Holes in La4N2Se2S in C2/m was studied in r2SCAN with spin–orbit coupling (remark: The undoped crystal's own electrons and holes change the coefficient by 10 μV/K or more up to 10¹⁸ per cm³ at 900 K, and the second set's often at heavier doping and lower temperature too. Those values hang on the gap, and on giving electrons and holes the same relaxation time. r2SCAN usually makes a gap too narrow. HSE06 gives these bands a gap of 1.62 eV), where its highest power factor normalised by the relaxation time at 300 K equals 4.5 ×10¹⁰ W/(m K² s), its highest power factor normalised by the relaxation time at 600 K equals 12 ×10¹⁰ W/(m K² s) and its highest power factor normalised by the relaxation time at 900 K equals 18 ×10¹⁰ W/(m K² s).
CuBC4N4 in P-43m was studied in r²SCAN, where its root-mean-square displacement of Cu along one axis at 298 K equals 0.170 Å, its root-mean-square displacement of B along one axis at 298 K equals 0.161 Å, its root-mean-square displacement of C along one axis at 298 K equals 0.173 Å and its root-mean-square displacement of N along one axis at 298 K equals 0.190 Å.
Within r²SCAN, Ba2Pd6GaAs in R-3m, #166 is found to have a solar absorptivity of the opaque material of 48 %, a luminous transmittance T_lum for a 10 nm thin film of 27 %, a hyperbolic bandwidth of 0.00 eV and an avg. Im ε_inter for λ from 800 to 2500 nm of 28.
Ag4SiGeS6 in P1 was studied in r²SCAN, where its effective mass of electrons equals 0.21 m₀.
TiCuSn4 in P4/mcc was studied in r²SCAN, where its Ti 3d PDOS at EF (states/eV/Ti atom) equals 0.90, its Cu 3d PDOS at EF (states/eV/Cu atom) equals 0.13, its Sn 5s PDOS at EF (states/eV/Sn atom) equals 0.082 and its Sn 5p PDOS at EF (states/eV/Sn atom) equals 0.31.
Mg4Sb2O9 in P-3c1, #165 was studied in r²SCAN, where its electron–LO-phonon coupling constant αe equals 1.52, its polaron binding energy for electrons equals 124 meV, its effective mass of the electron polaron equals 0.51 m₀, its Fröhlich coupling constant α for holes equals 4.88, its polaron binding energy Ep (holes) equals 423 meV and its mean longitudinal optical phonon energy equals 80 meV.
MgTaO3 in P-3c1, #165 was studied in r²SCAN, where its net magnetization equals 0.00 μ_B/atom.
YMgCu in Cmcm, #63 was studied in r²SCAN, where its Fermi-level density of states equals 0.66 per eV per atom.
Within r2SCAN with HSE06 band edges, a K substitutional on In in IGZO in R3m, #160 (in the growth that favours it most) (remark: further charges may be stable) is found to have a formation energy at the VBM for charge state -1 of 5.98 eV and a formation energy at the VBM for charge state -2 of 7.20 eV.
Within GAM, ZrW3B4 in Pmm2 is found to have a formation energy of -0.73 eV/atom.
Within r²SCAN, ZrTiN2 in P4/mmm, #123 is found to have an interband ε2 at 3 eV of 2.0 and an interband ε2 at 5 eV of 6.5.
Within r²SCAN, Sc3Hf2Zr3 in Immm, #71 is found to have a CIE 1976 lightness of 78, a CIE a* of 5, a CIE b* of 6 and a chroma C* of 8.
MgRuSn in Fdd2, #43 was studied in r²SCAN, where its average QTAIM charge of Mg equals 1.58 e, its average QTAIM charge of Ru equals -1.30 e and its average QTAIM charge of Sn equals -0.28 e.
The inner-shell 3d electrons of Y atoms in strontium yttrate in Pnma, #62 (reference: yttrium, in space group 194) was studied in r²SCAN, where its BE relative to the VBM equals 154.56 eV, its core-electron binding energy shift (ΔCEBE) equals -1.24 eV, its ΔBE (initial-state contribution) equals -3.62 eV and its relaxation contribution to the binding energy shift equals 2.38 eV.
NaMnSb in P4/nmm (at 300 K) was studied in r²SCAN, where its κ_lat (a axis) equals 4.1 W m⁻¹ K⁻¹, its lattice thermal conductivity along the b axis equals 4.1 W m⁻¹ K⁻¹ and its κL,c equals 1.8 W m⁻¹ K⁻¹.
Within r2SCAN+rVV10, Cs2InBr5 in I4mm, #107 is found to have a hole effective mass in the ab plane of 2.1 m₀ and a c-axis hole mass mh,c of 9.0 m₀.
BeP2(110) covered by Au(111) was studied in r2SCAN+rVV10 (remark: this method failed a lab check: work of separation), where its work of separation equals 1.49 J/m².
Na2Cu4S3 in C2/m, #12 was studied in r2SCAN with spin–orbit coupling (remark: The undoped crystal's own electrons and holes change the coefficient by 10 μV/K or more up to 10¹⁹ per cm³ at 300 K, up to 10²⁰ at 600 K and up to 10²⁰ at 900 K, and the second set's often at heavier doping and lower temperature too. Those values hang on the gap, and on giving electrons and holes the same relaxation time. r2SCAN usually makes a gap too narrow. HSE06 gives these bands a gap of 0.78 eV), where its smallest principal value of intrinsic σ/τ at 300 K equals 0.054 ×10¹⁸ per Ω m s, its smallest principal value of intrinsic σ/τ at 600 K equals 0.39 ×10¹⁸ per Ω m s and its smallest principal value of intrinsic σ/τ at 900 K equals 0.79 ×10¹⁸ per Ω m s.
NiTc2O8 in P-3m1, #164 was studied in HSE06, where its calculated band gap equals 4.18 eV.
ScInS2 in P63/mmc (+1% biaxial strain in the (10-10) plane) was studied in DD-r2SCANH+SOC, where its calculated band gap equals 1.14 eV.
Within PBEsol+DMFT, InNiSe2 in P-6m2, #187 is found to have a largest persistent d-electron local moment in the paramagnet of 0.149 Bohr magnetons, a largest instantaneous d-shell magnetic moment of 1.056 Bohr magnetons and a quasiparticle mass enhancement of 1.205.
HgBeSe2 in I-42d, #122 was studied in r²SCAN (remark: signs depend on the cell's orientation), where its second harmonic generation (SHG) coefficient d14 equals 48.3 pm/V.
Within r²SCAN, P substituting for N (next to 6 Zr) in HfZr3N4 in P4/mmm (1 in 16) (remark: doubtful) is found to have an energy of substitution of 3.36 eV.
Y3SiN in Pm-3m, #221 (on the lattice of Y3GeN) was studied in HSE06, where its D(E) averaged from about 0.2 eV below to about 0.2 eV above EF equals 0.445 states/eV per atom.